| Formula | Symmetry | System | Functional | Remark | Result |
|---|---|---|---|---|---|
| SrLaTcN4 | P2_1/m | - | r2SCAN meta-GGA | - | hole mass 11° off [10−1] 6.3 mₑ; hole effective mass along b 6.6 mₑ; hole mass 20° off [101] 8.5 mₑ |
| tolovkite (IrSbS) | P213 | holes | r2SCAN + spin-orbit coupling | - | thermopower S with 1e+18 carriers/cm³ at room temperature 560 μV K⁻¹; thermopower S with 1e+19 carriers/cm³ at room temperature 363 μV K⁻¹; thermopower S with 1e+20 carriers/cm³ at room temperature 179 μV K⁻¹; thermopower S with 1e+21 carriers/cm³ at room temperature 53 μV K⁻¹ |
| C10H9NO6Zn | P-1 | - | r2SCAN+rVV10 | - | energy above the convex hull 145 meV per atom; E_coh 5.08 eV per atom; density 1.98 g cm⁻³ |
| Ca2CrSbO6 | P21/c | - | r2SCAN+U | - | calculated smallest direct gap 2.29 eV; calculated band gap with SOC 2.27 eV |
| Y2CoPdO6 | P2_1/c | - | r2SCAN+U | - | spacing between the uppermost valence band and the next one of like spin 0.00 eV |
| Ba4BiTe2I | I4/mmm | - | DFT-LDA | doubtful: the gap is so narrow that the bands may be inverted | directional harmonic mean hole mass ⟨1/m_h*⟩⁻¹ 0.229 mₑ |
| Cd4Zn2S5Te | P1 | N substituting for S (NS) (site 5 of 5), 1 of 10 replaced | HSE06 hybrid DFT | doubtful | calculated maximum gap around the Fermi energy 1.025 eV |
| K2AgI2Br | Immm | same cell size and shape as K2NaI2Br | DFT (PBEsol) | - | lowest optical phonon frequency at Γ (imaginary shown as negative) -60.61 cm^-1; mean high-frequency relative permittivity 3.607; n_∞ (orientational average) 1.899 |